1. NaSbN₂ [R3m, #160]: rev-vdW-DF2 energy of formation 0.10 eV per atom
2. Ba4LaPd3O12 [C2/m]: DFT (r2SCAN) energy of formation -1.99 eV per atom
3. CsSnFBr₂ [P2₁/m, #11]: r²SCAN+D3(BJ)+SOC (remark: doubtful: it includes the strain energy of another functional's geometry) energy of formation -1.94 eV per atom
4. YNi₂Si [Pnma, #62]: DFT (r2SCAN) energy of formation -0.71 eV per atom
5. Li₂WO₃(TeO₃) [P2₁/c, #14]: DFT (r2SCAN) energy of formation -2.02 eV per atom
6. Rb₆OsF₁₂ [R-3, #148]: DFT (r2SCAN) energy of formation -2.48 eV per atom
7. GdCoSnH₂ [P6₃/mmc, #194]: DFT (r2SCAN) energy of formation -0.42 eV per atom
8. Mg₈Pt₂Zn [Immm, #71]: DFT (r2SCAN) energy of formation -0.44 eV per atom